DFT results

GaSi5 [P-6m2, no. 187] by r²SCAN+SOC -> conventional cell volume 86.93 Å³, number of formula units Z 1, volume per atom 14.49 Å³